First-principles data

TaAu5 (P4/mmm) by r2SCAN -> spectral extent of optical hyperbolicity 0.00 eV, interband ε2 averaged over 800–2500 nm 46
CaRhIrAl2 (P4/nmm) by r2SCAN -> spectral extent of optical hyperbolicity 0.00 eV, interband ε2 averaged over 800–2500 nm 37
CuAg4Ga7 (P-3m1) by r2SCAN -> spectral extent of optical hyperbolicity 0.00 eV, interband ε2 averaged over 800–2500 nm 61
Y5SnS5 (C2/m) by r2SCAN+rVV10 -> spectral extent of optical hyperbolicity 0.00 eV, interband ε2 averaged over 800–2500 nm 3.5
Ba3Zn3In8 (Immm) by r2SCAN -> spectral extent of optical hyperbolicity 0.00 eV, interband ε2 averaged over 800–2500 nm 50
Cu5Au2Ga2 (P-1) by r2SCAN -> spectral extent of optical hyperbolicity 0.00 eV, interband ε2 averaged over 800–2500 nm 58
LaSc2Pd4Zn (R-3m) by r2SCAN -> spectral extent of optical hyperbolicity 0.00 eV, interband ε2 averaged over 800–2500 nm 50
Mg4IrPt2 (R-3m) by r2SCAN -> spectral extent of optical hyperbolicity 0.00 eV, interband ε2 averaged over 800–2500 nm 44
Ca2RuIr3Ge4 (P-4m2) by r2SCAN -> spectral extent of optical hyperbolicity 0.00 eV, interband ε2 averaged over 800–2500 nm 33
Ba4Bi2N (I4/mmm) by r2SCAN+rVV10 -> spectral extent of optical hyperbolicity 0.16 eV, interband ε2 averaged over 800–2500 nm 2.4
SrMgPt2In (I-4m2) by r2SCAN -> spectral extent of optical hyperbolicity 0.00 eV, interband ε2 averaged over 800–2500 nm 25
Y2SbTe (R3m) by r2SCAN+rVV10 -> spectral extent of optical hyperbolicity 0.33 eV, interband ε2 averaged over 800–2500 nm 7.9